Calculated properties

According to PET-OMat-S (machine-learned potential), rhombohedral Co3PtSi4 (space group No. 146) has a cell volume V (hexagonal axes, Z = 3) of 283.4 Å³ and a volume per atom of 11.81 Å³.
At the DFT (r2SCAN) level, rhombohedral Sc3InS6 (space group No. 146) shows a cell volume V (hexagonal axes) of 644.1 Å³ and a number of formula units Z of 3.
According to r2SCAN+U, monoclinic FeP2O7 (space group No. 12) has a cell volume V (Z = 4) of 502.8 Å³.
At the rigid-ion Morse (force field) level, Sc2Ge2O7 (space group Fd-3m) shows a cell volume V of 915.9 Å³ and a number of formula units Z of 8.
At the DFT (r2SCAN) level, L12 Ni3Sn (space group Pm-3m) shows a cell volume V of 50.17 Å³ and a number of formula units Z of 1.
At the DFT (PBEsol) level, monoclinic PbSi7C5Ge3 (space group No. 6) shows a cell volume V of 230.3 Å³ and a number of formula units Z of 1.
At the DFT (PBEsol) level, ScIn3N4 (space group Pm) shows a cell volume V of 121.3 Å³ and a number of formula units Z of 1.
According to PET-MAD-S 1.6+D3(BJ) (machine-learned potential), cubic MgZn3S4 (space group No. 215) has a cell volume V of 160.0 Å³ and a number of formula units Z of 1.
According to r2SCAN+U, K2Fe(SO4)2·2H2O (space group P-1) has a cell volume V of 223.1 Å³ and a number of formula units Z of 1.
According to PBEsol+D3(BJ), monoclinic CsNO2 (caesium nitrite) (space group No. 8) has a cell volume V (Z = 2) of 176.9 Å³.
At the r2SCAN+rVV10 level, orthorhombic Cs2LiAlSb2 (space group No. 72) shows a cell volume V (24 atoms) of 817.9 Å³.
At the r2SCAN+U level, rhombohedral BaFe2Nb2(PO4)6 (space group No. 146) shows a cell volume V (hexagonal axes) of 1435 Å³ and a number of atoms in the cell of 105.